With r2SCAN, we obtain for CaZn5 (Pnma) a unit-cell volume (24 atoms) of 426.0 Å³. With PBE, we obtain for SnCdMg2O4 (P4mm, tetragonal) a unit-cell volume (Z = 1) of 122.0 Å³ and a volume per atom of 15.25 Å³. With r²SCAN+D3(BJ), we obtain for Sn2S3Se (P-1, triclinic) a unit-cell volume of 286.5 Å³, a number of formula units Z of 2 and a volume per atom of 23.87 Å³. With PET-OMAD-S (machine-learned potential), we obtain for Pb3PSb (Pmm2, orthorhombic) a unit-cell volume (Z = 1) of 167.8 Å³ and a volume per atom of 33.56 Å³. Calculations on W2Zr (Fd-3m, cubic) with PW91 yield a unit-cell volume of 448.6 Å³ and a number of atoms in the cell of 24. With PBEsol+D3(BJ), we obtain for GaAl2B3N3As3 (P-62m, hexagonal) a unit-cell volume of 177.8 Å³, a number of formula units Z of 1 and a volume per atom of 14.82 Å³. Calculations on rock-salt CdTe (Fm-3m) with PBEsol yield a unit-cell volume of 216.8 Å³ and a number of atoms in the cell of 8. Calculations on In3Sb (P63/mmc, hexagonal) with r²SCAN+rVV10 yield a unit-cell volume of 215.2 Å³ and a number of formula units Z of 2. Calculations on Pt6CrP (P4/mmm, tetragonal) with PBEsol yield a unit-cell volume of 116.7 Å³ and a number of formula units Z of 1. With r2SCAN, we obtain for ScYGe (P4/nmm, tetragonal) a unit-cell volume of 139.2 Å³ and a number of formula units Z of 2. With PET-OMat-S (machine-learned potential), we obtain for Fe2NCl (P3m1, trigonal) a unit-cell volume of 53.27 Å³, a number of atoms in the cell of 4 and a volume per atom of 13.32 Å³. With PET-OMat-S+D3(BJ) (machine-learned potential), we obtain for As2Sb2SeS2Te3 (P-1, triclinic) a unit-cell volume of 528.1 Å³, a number of atoms in the cell of 20 and a volume per atom of 26.41 Å³. With r2SCAN, we obtain for Hg4Zr5C2N2 (P3m1, trigonal) a unit-cell volume of 215.7 Å³ and a number of atoms in the cell of 13. With r2SCAN, we obtain for MoWO6 (P21, monoclinic) a unit-cell volume (16 atoms) of 219.6 Å³. With LDA, we obtain for LaB3C3 (R3m, rhombohedral) a unit-cell volume (hexagonal axes, Z = 3) of 201.2 Å³ and a volume per atom of 9.579 Å³. Calculations on LaOTeS2 (P4/nmm, tetragonal) with r2SCAN yield a unit-cell volume of 219.0 Å³, a number of atoms in the cell of 10 and a volume per atom of 21.90 Å³.